Computed values

- CdSi0.367Sn0.633P2 (I-42d), random alloy: r2SCAN+rVV10 mixing enthalpy ΔH_mix 11.2 meV/atom, regular-solution interaction parameter 0.193 eV per shared site, crystallographic density Dx 4.57 g cm⁻³, volume expansion relative to Vegard's rule -0.1 %
- Y0.75Lu0.25NiO3 (Pnma), random alloy: r2SCAN+U mixing enthalpy ΔH_mix 3.8 meV/atom, regular-solution interaction parameter 0.101 eV per shared site, net spin magnetic moment per atom 0.20 μB per atom, crystallographic density Dx 6.84 g cm⁻³, volume expansion relative to Vegard's rule 0.1 %
- Si0.026Mo0.974S2 (R3m), random alloy: r2SCAN+rVV10 (remark: The semilocal gap was 0.09 eV narrower at other k-points than at the end members' valleys, so the gap is too wide by about that) mixing enthalpy ΔH_mix 15.9 meV/atom, regular-solution interaction parameter 1.915 eV per shared site, crystallographic density Dx 4.88 g cm⁻³, volume expansion relative to Vegard's rule -0.3 %
- Sr0.029Hg0.971Se (F-43m), random alloy: r2SCAN+rVV10 mixing enthalpy ΔH_mix 4.5 meV/atom, regular-solution interaction parameter 0.324 eV per shared site, crystallographic density Dx 7.84 g cm⁻³, volume expansion relative to Vegard's rule -0.1 %